{"compound": "EuAg4Ga", "space_group": "P-6m2", "method": "r²SCAN", "mean specific surface energy of the Wulff polyhedron [J/m²]": 0.892, "percentage area of the main crystallographic form in the equilibrium habit [%]": 33, "Wulff shape flatness": 1, "elongation of the equilibrium crystal shape": 1.06, "Wadell sphericity of the Wulff polyhedron": 0.97, "formation energy of a 5 nm nanoparticle [eV per atom]": -0.063}
{"compound": "calcium ruthenium silicide (Ca₂RuSi₂)", "space_group": "Immm, No. 71", "method": "r²SCAN", "mean specific surface energy of the Wulff polyhedron [J/m²]": 1.019, "percentage area of the main crystallographic form in the equilibrium habit [%]": 33, "Wulff shape flatness": 1.02, "elongation of the equilibrium crystal shape": 1.6, "Wadell sphericity of the Wulff polyhedron": 0.91, "formation energy of a 5 nm nanoparticle [eV per atom]": -0.396}
{"compound": "KSr2TiTa3Ru8Sn4", "space_group": "P4/mmm", "method": "r2SCAN+rVV10", "mean specific surface energy of the Wulff polyhedron [J/m²]": 0.61, "percentage area of the main crystallographic form in the equilibrium habit [%]": 76, "Wulff shape flatness": 6.1, "elongation of the equilibrium crystal shape": 1, "Wadell sphericity of the Wulff polyhedron": 0.56, "formation energy of a 5 nm nanoparticle [eV per atom]": -0.285}